Computed values

Ba$_{3}$Er$_{4}$O$_{9}$ (R32)
functional: DFT-r2SCAN
barium phonon band centre: 92 cm-1
erbium phonon band centre: 150 cm-1
oxygen phonon band centre: 353 cm-1